Calculated properties

- La3Zn2Sn in P-3m1: DFT-r2SCAN Sn 5s orbital occupancy per atom 1.4, band center ε_5s − E_F of occupied Sn states -7.24 eV, Sn 5p orbital occupancy per atom 2.9, band center ε_5p − E_F of occupied Sn states -1.83 eV
- FrIrTeO₆ in Imma, orthorhombic: DFT-r2SCAN electron mass parallel to the a-axis 0.51 m₀, effective mass of electrons along the crystallographic c axis 1.8 m₀, electron effective mass along the b axis 2.7 m₀
- Pd3AuBi2Sb6 in R-3: DFT-r2SCAN density of electronic states g(E) within roughly 0.4 eV on either side of the Fermi level 0.385 states/eV per atom
- Zn2SiSe4 in I-4: r2SCAN+rVV10 calculated density 4.93 g/cc, signed distance to the hull of all other phases (positive above) 13 meV atom⁻¹, atomization energy per atom 3.39 eV per atom
- K₂Au in I4/mcm, tetragonal: DFT-r2SCAN Drude plasma energy ħΩ_p 2.62 eV, r.m.s. Fermi speed 5.06 ×10⁵ m/s, ρ_0λ product 36.9 ×10⁻¹⁶ Ω m², lowest free-carrier plasma energy 2.28 eV, ω_p,max 3.18 eV, ρλ along the most favorable axis 26.4 ×10⁻¹⁶ Ω m²
- Ba₃Fe₁₀SnO₂₀ in C2/m, monoclinic: r2SCAN+U principal component of the electric field gradient at the tin site -9.77 ×10²¹ V/m², asymmetry parameter η of the Sn EFG tensor 0.06
- SnGeSe2 in P21/m: r2SCAN+rVV10 shifted to the HSE06 gap static refractive index n(0) 3.72, clamped-ion dielectric permittivity ε(∞) 13.8, index of refraction n for 589 nm light 4.85, optical birefringence (λ → ∞) 0.228, Δn at 589 nm 0.817, direct absorption edge (α = 1 μm⁻¹) 1.35 eV
- CrGe₂ in P4/mmm, tetragonal: DFT-r2SCAN calculated E_g 0.0 eV
- Zr₂NbGe₂ in P4/mbm, tetragonal: DFT-PBEsol stiffness matrix element C33 231.7 GPa, stiffness matrix element C44 116.7 GPa, Voigt-Reuss-Hill Poisson ratio ν_VRH 0.233, polycrystalline P-wave velocity 6.095 km s⁻¹, shear sound speed (polycrystalline) 3.595 km s⁻¹, Debye temperature from elastic wave velocities 452.3 K
- PdRhO₂ delafossite: DFT-r2SCAN root mean square atomic displacement (Pd, ∥ c, 298 K) 0.057 Å, √⟨u_⊥c²⟩ of Pd at 298 K 0.085 Å, root mean square atomic displacement (Rh, ∥ c, 298 K) 0.055 Å, √⟨u_⊥c²⟩ of Rh at 298 K 0.054 Å, root mean square atomic displacement (O, ∥ c, 298 K) 0.062 Å, √⟨u_⊥c²⟩ of O at 298 K 0.069 Å
- Pb₂MoO₃F₄ in Cc, monoclinic: DFT-r2SCAN formation energy from the elements -2.4 eV per atom
- BaWF₆ in Fm3̄m, cubic, under uniaxial strain of +2% in the [001] direction: SevenNet-l3i5 (machine-learned potential) frequency of the lowest Γ-point optical mode (negative values denote imaginary frequencies) 24.29 cm-1
- Cs2Na2SeTe in P4mm: DFT (LDA) atomic volume 34 Å3/atom
- SnS on WSTe: r2SCAN+rVV10 interlayer adhesion energy 19.15 meV/Å^2, vertical distance between the layers 3.621 Å, interfacial dipole step ΔV 0.111 eV
- Rb2Ni2PoO6 in C2/m: r2SCAN+U nearest-neighbour Po–O distance 2.07 Å, nearest-neighbour Ni–O distance 2.11 Å, nearest-neighbour Rb–O distance 2.79 Å
- TiTe₂ (titanium ditelluride) in P6₃mc, hexagonal: r2SCAN+rVV10 bare intraband plasma frequency ħω_p 2.63 eV, lowest principal unscreened plasma frequency 0.82 eV, lowest plasmon energy 5.99 eV, solar absorptance of an opaque sample 56 %, luminous transmittance of a 10 nm thick film 45 %, hyperbolic bandwidth 0.14 eV
- Zr₂Au in I4/mmm, tetragonal, (103) face: DFT-r2SCAN (remark: perhaps lowered by a distortion) surface energy per unit area 1.6 J/m²
- Sn₃Ge₄C in P3m1, trigonal, at a pressure of 3 GPa: DFT-r2SCAN frequency of the lowest Γ-point optical mode (negative values denote imaginary frequencies) 27.54 cm-1
- BaCaMgBi₂ in Cmc2₁, orthorhombic, for T = 300 K: r2SCAN+rVV10 frequency ω at which the normalized cumulative κ_L of 100 nm grains reaches 50% 44 cm-1, frequency ω at which the normalized cumulative κ_L of 100 nm grains reaches 90% 86 cm-1
- Gd2HfN3 in P-3m1, 155Gd Mössbauer spectrum: DFT-r2SCAN Gd isomer shift relative to the SmPd₃ source 0.45 mm/s, Mössbauer quadrupole coupling of gadolinium -2.92 mm/s, principal component of the electric field gradient at the gadolinium site -6.64 ×10²¹ V/m², asymmetry parameter η of the Gd EFG tensor 0.00
- Ag₇CuP₈N₁₆ in P4̄, tetragonal: r2SCANh calculated E_g 2.8 eV
- amorphous aluminum zinc tellurium oxide (Al/(Al+Zn+Te) = 0.25, Zn/(Al+Zn+Te) = 0.09): r2SCAN+rVV10 (remark: a learned potential made the glass) mass density (ρ) 5.023 g/cc, elastic modulus 51.597 GPa, mean number of nearest neighbours around a cation 4.037, average bond length d_avg 1.900 Å, formation energy -1.597 eV per atom
- Ge₃Sb₄O₁₂ in I4̄3d, cubic, for T = 600 K: DFT-r2SCAN κ-weighted median phonon speed 2.3 km s⁻¹
- PdInTe4 in C2/m: r2SCAN+rVV10 average Pd Bader charge -0.12 e, average In Bader charge 0.75 e, average Te Bader charge -0.16 e